{"compound": "2H-YCuO2", "space_group": "P63/mmc", "method": "DFT-HSE06", "cell volume [Å³]": 122.5, "number of formula units Z": 2, "volume per atom [Å³]": 15.32}
{"compound": "Ba2UZnO6", "space_group": "Fm-3m", "method": "SevenNet-0 (machine-learned potential)", "unit cell volume [Å³]": 611.8, "number of formula units Z": 4}
{"compound": "Y3Si2C2", "space_group": "I4/mmm", "method": "HISS", "unit cell volume [Å³]": 249.1, "number of atoms in the cell": 14}
{"compound": "TlPbI2Br", "space_group": "P4/mmm, No. 123", "method": "DFT-PBE", "unit cell volume (5 atoms) [Å³]": 238.8}